First-principles data

Compound, Space group, Method, Result
KCdPu2Br8, "P2/m, no. 10", r2SCAN+rVV10, volume of the unit cell (Z = 1) 410.5 Å³
Nb5Hf, "C2/m, no. 12", DFT-r2SCAN, volume of the unit cell 224.0 Å³; number of atoms in the cell 12; volume per atom 18.67 Å³